According to MACE-MPA-0 (machine-learned potential), rutile VO2 (P42/mnm) has a volume of the conventional unit cell (6 atoms) of 62.05 Å³ and a volume per atom of 10.34 Å³.
According to HSE06+D3, arsenic triselenide (As2Se3) (R-3m) has a volume of the conventional unit cell (hexagonal axes) of 324.4 Å³ and a number of atoms in the cell of 15.